Calculated properties

| Formula | Space group | Theory | Result |
|---|---|---|---|
| MnVO(PO$_4$) | P$\bar{1}$, No. 2 | r2SCAN+U | rms atomic displacement of manganese per Cartesian direction at 298 K 0.083 Å; rms atomic displacement of vanadium per Cartesian direction at 298 K 0.066 Å; rms atomic displacement of phosphorus per Cartesian direction at 298 K 0.063 Å; rms atomic displacement of oxygen per Cartesian direction at 298 K 0.082 Å |
| Ca5Ge3H | I4/mcm | r2SCAN | rms atomic displacement of calcium per Cartesian direction at 298 K 0.113 Å; rms atomic displacement of germanium per Cartesian direction at 298 K 0.098 Å; rms atomic displacement of hydrogen per Cartesian direction at 298 K 0.160 Å |
| CaF$_2$ | Fm$\bar{3}$m, No. 225 | r2SCAN | rms atomic displacement of calcium per Cartesian direction at 298 K 0.079 Å; rms atomic displacement of fluorine per Cartesian direction at 298 K 0.094 Å |
| Mn3Pd5 | Cmmm | r2SCAN | rms atomic displacement of manganese per Cartesian direction at 298 K 0.080 Å; rms atomic displacement of palladium per Cartesian direction at 298 K 0.075 Å |
| BiMnO(AsO$_4$) | P$\bar{1}$, No. 2 | r2SCAN+U | rms atomic displacement of bismuth per Cartesian direction at 298 K 0.089 Å; rms atomic displacement of manganese per Cartesian direction at 298 K 0.095 Å; rms atomic displacement of arsenic per Cartesian direction at 298 K 0.081 Å; rms atomic displacement of oxygen per Cartesian direction at 298 K 0.104 Å |
| MgHfO$_3$ | R3c, No. 161 | r2SCAN | rms atomic displacement of magnesium per Cartesian direction at 298 K 0.072 Å; rms atomic displacement of hafnium per Cartesian direction at 298 K 0.056 Å; rms atomic displacement of oxygen per Cartesian direction at 298 K 0.071 Å |
| Ag2ZnSnS4 | I-42m | r2SCAN | rms atomic displacement of silver per Cartesian direction at 298 K 0.187 Å; rms atomic displacement of zinc per Cartesian direction at 298 K 0.125 Å; rms atomic displacement of tin per Cartesian direction at 298 K 0.106 Å; rms atomic displacement of sulfur per Cartesian direction at 298 K 0.122 Å |
| Ca$_3$Sn$_2$O$_7$ | Cmc2$_1$, No. 36 | r2SCAN | rms atomic displacement of calcium per Cartesian direction at 298 K 0.081 Å; rms atomic displacement of tin per Cartesian direction at 298 K 0.057 Å; rms atomic displacement of oxygen per Cartesian direction at 298 K 0.084 Å |